{"formula": "cubic MgTl2S4", "sg": "Fd-3m", "xc": "r2SCAN+rVV10", "magnetic moment [μB per formula unit]": 0.00}
{"formula": "tetragonal Sn3NiSr", "sg": "I4mm", "xc": "GGA-PBE", "total magnetic moment per formula unit [μB]": 0.00}